Calculated properties

Compound, Space group, System, Functional, Result
Fr2AuI5, I4mm, -, r2SCAN+rVV10, francium electric field gradient (V_zz) 5.75 ×10²¹ V/m²; Fr quadrupolar asymmetry parameter η_Q 0.20
Ni₀.₇₅Co₂.₂₅B, Pnma, random-alloy phase, r2SCAN, E_form -0.1 eV per atom
tetragonal Ba₃V₂O₆, I4/mmm, -, PBEsol+DMFT, maximum dynamically screened moment of a d shell in the paramagnetic state 1.814 μB; largest equal-time local magnetic moment of any d shell 2.119 μB
La2Ni3IrGe4, P4mm, -, r2SCAN, occupation n_5d per Ir atom 8.1; centre of gravity of the occupied Ir 5d states with respect to the Fermi energy -2.88 eV; occupation n_4s per Ge atom 1.4; centre of gravity of the occupied Ge 4s states with respect to the Fermi energy -8.98 eV; occupation n_4p per Ge atom 2.9; centre of gravity of the occupied Ge 4p states with respect to the Fermi energy -3.35 eV
beta-germanium disulfide, P2₁/c, -, r2SCAN+rVV10, u_rms(Ge) along a at 298 K 0.120 Å; r.m.s. amplitude of vibration of germanium parallel to the b axis at 298 K 0.113 Å; 298 K rms displacement ⟨u_c²⟩^(1/2) of germanium atoms 0.162 Å; u_rms(S) along a at 298 K 0.153 Å; r.m.s. amplitude of vibration of sulfur parallel to the b axis at 298 K 0.144 Å; 298 K rms displacement ⟨u_c²⟩^(1/2) of sulfur atoms 0.176 Å
hexagonal CsMgH₃, P6₃/mmc, -, r2SCAN, "lattice thermal conductivity along the a axis at room temperature from the Boltzmann transport equation with r2SCAN 3.16 W m-1 K-1; lattice contribution to the thermal conductivity along b at room temperature (Boltzmann transport, r2SCAN meta-GGA) 3.16 W m-1 K-1; c-axis lattice thermal conductivity at room temperature from the Boltzmann transport equation with r2SCAN 2.65 W m-1 K-1; phonon mean-free-path at a normalised accumulated thermal conductivity of 0.5 at room temperature (Peierls–Boltzmann equation, r²SCAN) 56.2 nm; mean κ_lat at room temperature with no phonon–isotope scattering (r2SCAN phonon BTE) 3.05 W m-1 K-1; four-phonon scattering fraction for heat-carrying modes at room temperature from the Boltzmann transport equation with r2SCAN 12.0 %"
tetragonal Ta₃VW₄, P4/mmm, -, HSE06, lowest q = 0 optical phonon frequency ν_opt (minus sign if imaginary) 22.71 1/cm
Y4Ir7Ge6, Im-3m, -, r2SCAN, yttrium electric field gradient (V_zz) 14.9 ×10²¹ V/m²; Y quadrupolar asymmetry parameter η_Q 0.00; germanium electric field gradient (V_zz) 1.26 ×10²¹ V/m²; Ge quadrupolar asymmetry parameter η_Q 0.00; magnitude of C_Q(Ge) 5.97 MHz; highest nuclear quadrupole resonance frequency of germanium 0.996 MHz
V2Pd4Au3, C2/m, -, r2SCAN, vanadium electric field gradient (V_zz) 2.40 ×10²¹ V/m²; V quadrupolar asymmetry parameter η_Q 0.37; magnitude of C_Q(V) 3.02 MHz; highest nuclear quadrupole resonance frequency of vanadium 0.638 MHz
rhombohedral Bi₅Ga₃Cl₁₂, R3̄c, -, r2SCAN+rVV10, upper limit of the phonon spectrum 392 1/cm; highest zone-centre LO frequency 392 1/cm; ⟨ω_ph⟩ 143 1/cm; θ_D (from mean phonon frequency) 275 K; largest phonon DOS gap 168 1/cm; E_ZPE 26.7 meV per atom
rhombohedral potassium hexahydroxoplumbate(IV) (K₂Pb(OH)₆), R3̄, "(112̄0) slab, terminated by half a plane of H, with O, half a plane of H and O beneath, from the bulk band edges", r2SCAN, surface ionization potential 6.8 eV
tetragonal In₅P₄Sb, I4̄m2, -2% biaxial strain in the (001) plane, GFN1-xTB (tight binding), lowest q = 0 optical phonon frequency ν_opt (minus sign if imaginary) -25.62 1/cm
tetragonal Zr₅SnSb₂, I4/mcm, -, r2SCAN, "mean ε2 over 800–2500 nm (interband only, no Drude term) 33"
monoclinic Zr₄S₅Se₃, Pm, -, r2SCAN+D3(BJ), mean atomic volume 24 Å^3/atom
monoclinic KPBr₄, P2₁/c, -, r2SCAN+rVV10, average Bader volume per K atom 22.3 Å³; average Bader volume per P atom 17.7 Å³; average Bader volume per Br atom 38.1 Å³
MgHgSi2P4, I-4, "interstitial H, in the growth that favours it most", r2SCAN with HSE06 band edges, ΔH_f (E_F = E_VBM + E_g/2) 1.33 eV
orthorhombic BaHf₂N₃, Cmcm, -, r2SCAN, magnetic moment per atom 0.0 μB per atom
hexagonal Ti₃Nb₃Ge₂Si (101̄0), P6̄2m, 11.8 Å film, HSE06, E_vac − E_F 4.0 eV
Sc3GaO6, Ia-3, (111) surface, band alignment in G0W0 (on r2SCAN's bands), ionisation energy of the most stable surface (G₀W₀) 8.00 eV; surface electron affinity from one-shot GW 3.00 eV
antifluorite K2O, Fm-3m, -, r2SCAN+rVV10, magnetic moment per atom 0.0 μB per atom
ScNbW4, F-43m, on the lattice of ScZrW4, mBEEF, density of electronic states g(E) within roughly 0.2 eV on either side of the Fermi level 0.392 states/eV per atom
Sc2IrAl8, P4/mmm, -, r2SCAN, ε_2^inter(3 eV) 16; ε_2^inter(5 eV) 12
orthorhombic CaPdIn₂ (0 0 1), Cmcm, 15.5 Å film, r2SCAN, density of electronic states g(E) within roughly 0.2 eV on either side of the Fermi level 0.518 states/eV per atom
CrSi2O5, Pnma, -, r2SCAN, E_form -2.7 eV per atom
trigonal Cs₂NaRhH₆, P3̄m1, -, r2SCAN, "band gap pressure coefficient 79.4 meV/GPa; computed band gap volume deformation potential -0.95 eV; computed direct band gap deformation potential ∂E_g,dir/∂ln V -0.94 eV; bulk modulus 12.0 GPa"
orthorhombic BaPdGa₄, Pmma, -, r2SCAN, orbital-resolved DOS at E_F for Ba 5d (eV⁻¹ per Ba atom) 0.27; orbital-resolved DOS at E_F for Pd 4d (eV⁻¹ per Pd atom) 0.16; orbital-resolved DOS at E_F for Ga 4s (eV⁻¹ per Ga atom) 0.073; orbital-resolved DOS at E_F for Ga 4p (eV⁻¹ per Ga atom) 0.24
Tl3Y2ScS6, C2/m, -, r2SCAN + spin-orbit coupling, band gap E_g including spin-orbit coupling (r2SCAN) 1.39 eV
ML SnSe in contact with Bi(0001), -, -, r2SCAN+rVV10, ideal work of separation (unrelaxed) 0.384 J/m2; interface distance d 3.155 Å; contact work function 4.057 eV; vacuum level shift on adding the 2D layer 0.070 eV
tetragonal Mg₂SeS, P4̄m2, electron transport, r2SCAN + spin-orbit coupling, (S²σ/τ)_max at room temperature 2.6 ×10¹⁰ W/(m K² s); (S²σ/τ)_max at T = 600 K 9.7 ×10¹⁰ W/(m K² s); (S²σ/τ)_max at T = 900 K 21 ×10¹⁰ W/(m K² s)
CdScF5, C2/c, -, r2SCAN, electron DOS mass m_de 0.65 m_e; effective conduction band density of states (300 K) 1.3e+19 cm^-3; splitting between the lowest and second-lowest conduction bands 1.12 eV; hole mass 1.7 m_e; m_dh* 3.6 m_e; effective density of states for holes at room temperature 1.7e+20 cm^-3
orthorhombic Hf₆MoIr₅, Cmmm, -, r2SCAN, L* 75; CIELAB red-green coordinate a* -1; CIE b* 2; colour coordinate C* (CIELAB) 3
orthorhombic LiMnIn₂Cl₅, Cmc2₁, -, r2SCAN+U+rVV10, electron DOS mass m_de 1.5 m_e; effective conduction band density of states (300 K) 4.5e+19 cm^-3; ΔE to next CB (same spin) 0.34 eV; hole mass 1.3 m_e; m_dh* 1.9 m_e; effective density of states for holes at room temperature 6.7e+19 cm^-3